When HNi5 (I4/m) is calculated with DFT (r2SCAN), the lead of parallel spins with both orders on one structure is 50.9 meV per magnetic atom, the change of the lead of parallel spins for each 1% more volume is 0.57 meV per magnetic atom, the excess volume of parallel spins over the opposed order is 0.39 % and the size of the moments with parallel spins over that in the opposed order is 1.69.
When 1T-Li2NiO2 is calculated with DFT (r2SCAN), the lead of parallel spins with both orders on one structure is -1.3 meV per magnetic atom, the change of the lead of parallel spins for each 1% more volume is 0.04 meV per magnetic atom, the size of the moments with parallel spins over that in the opposed order is 1.00 and the excess volume of parallel spins over the opposed order is 0.01 %.
We ran r²SCAN+rVV10 on F2V (P-3m1) and found that its lead of parallel spins with both orders on one structure is -21.5 meV per magnetic atom, its change of the lead of parallel spins for each 1% more volume is 0.91 meV per magnetic atom, its excess volume of parallel spins over the opposed order is 1.01 %, its size of the moments with parallel spins over that in the opposed order is 1.01, its size of the change in the lead of parallel spins for 1% more volume is 0.91 meV per magnetic atom and its size of the change of volume that would bring the two orders level is 17.8 %.
When F5NiRb2 (P4/mmm) is calculated with r²SCAN+U, the lead of parallel spins with both orders on one structure is -74.7 meV per magnetic atom, the change of the lead of parallel spins for each 1% more volume is 0.46 meV per magnetic atom, the excess volume of parallel spins over the opposed order is 0.20 %, the size of the moments with parallel spins over that in the opposed order is 1.05, the share of the antiparallel order's lead that 1% more volume takes away is 0.6 % and the lead of the antiparallel order, with both orders on one structure is 75 meV per magnetic atom.
When Cu2NiO4Sn (P2/m) is calculated with r²SCAN+U, the lead of parallel spins with both orders on one structure is -3.6 meV per magnetic atom, the change of the lead of parallel spins for each 1% more volume is 0.15 meV per magnetic atom, the size of the moments with parallel spins over that in the opposed order is 1.01 and the excess volume of parallel spins over the opposed order is 0.02 %.